First-principles data

## In3AsTe6 (001) [P-1]
r2SCAN+rVV10 results
surface ionisation energy: 5.30 eV